Calculated properties

* K4PbF6 in R-3c, Pb 4f core level, reference: lead, in space group 225: DFT-r2SCAN electron binding energy with the valence band edge E<sub>v</sub> taken as zero 137.01 eV, core-electron binding energy shift (ΔCEBE) 0.11 eV, initial-state contribution to the binding energy shift -2.51 eV, final-state screening contribution to the chemical shift 2.62 eV